First-principles data

| compound | symmetry | system | functional | remark | result |
|---|---|---|---|---|---|
| Bi2 Ca1 O8 Ta1 | Cmmm, #65 | - | r2SCAN | - | unscreened plasma energy of free electrons 2.55 eV; least unscreened plasma energy over polarisations 1.11 eV; lowest plasmon 1.40 eV; interband onset 0.68 eV; width of clear window above plasmon 0.65 eV; sunlight absorbed by an opaque piece 76 % |
| Na5LiBr6 | C2/m | - | r2SCAN+rVV10 | - | electron effective mass 0.34 electron masses |
| BiRhO3 | Cmcm | - | r2SCAN | - | elastic constant (C11) 325 GPa; elastic constant (C12) 87.5 GPa; elastic constant (C13) 98.2 GPa; elastic constant (C22) 204 GPa; elastic constant (C23) 105 GPa; elastic constant (C33) 284 GPa |
| Ba1 Mg2 Pt1 Si1 | I4mm, #107 | V_Mg^×, supercell of 25 atoms | HSE06 | doubtful: the average over energy may be far from the value at the Fermi level itself, and can even change the other way | density of states within about 0.4 eV of the Fermi level 0.386 states/eV per atom |